Formula, Space group, System, Method, Average volume per atom [Å³/atom]
Ca2 Mo1 O5, "C2, No. 5", under biaxial strain of -2.25% in the (001) plane, r²SCAN, 15
Ga1 Hf4 Rh1, "P4/mmm, No. 123", -, SG4, 19
AgScSnS4, Imma, -, r²SCAN, 22
Ni1 Se4 V1, "P2/m, No. 10", -, r²SCAN+rVV10, 20